According to DFT-r2SCAN, Ge5 Se1 Y8 in #82 has a bulk modulus K of 71 GPa.
According to r2SCAN with HSE06's shift, a-Te$_{0.7}$Se$_{0.2}$Sn$_{0.1}$ (remark: a learned potential made the glass) has a n (λ = 1550 nm) of 4.764.
According to r2SCAN+rVV10 with HSE06 band edges, the selenium vacancy in PbSe (lead selenide) in #63 (optimal growth conditions for forming the defect) (remark: further charges may be stable) has a formation energy E$_{f}$ of the defect with charge +2 for a Fermi level at the top of the valence band of -0.67 eV, a formation energy E$_{f}$ of the defect with charge +1 for a Fermi level at the top of the valence band of 0.19 eV and a formation energy E$_{f}$ of the defect with charge 0 for a Fermi level at the top of the valence band of 1.03 eV.
According to DFT-r2SCAN, Ba2Rh3 in Fdd2 has a density of states at the Fermi level of 0.91 per eV per atom.